DFT results

Li₂Rh₂US₆ (No. 12) by r2SCAN => distance to the convex hull 15 meV/atom, cohesive energy of the solid 4.58 eV/atom, D_calc 5.32 g/cm³, energy of formation including the spin-orbit interaction -1.198 eV/atom
magnesium metagermanate (No. 11), electrons by r²SCAN + spin-orbit coupling => (PF/τ)_max (300 K) 2.6 ×10¹⁰ W/(m K² s), (PF/τ)_max (600 K) 7.3 ×10¹⁰ W/(m K² s), (PF/τ)_max (900 K) 13 ×10¹⁰ W/(m K² s)